MgTaCoAu (P4mm) by PBEsol => cell volume V 61.87 Å³, number of atoms in the cell 4
monoclinic PtAuAg2 (C2/m, No. 12) by EAM (force field) => cell volume V 128.0 Å³, number of formula units Z 2
trigonal WSiC2 (P3m1, No. 156) by PET-OMat-S (machine-learned potential) => cell volume V (Z = 1) 46.93 Å³
Ti4CoAu (P4/mmm) by MACE-MPA-0 (machine-learned potential) => cell volume V (Z = 1) 94.47 Å³, volume per atom 15.74 Å³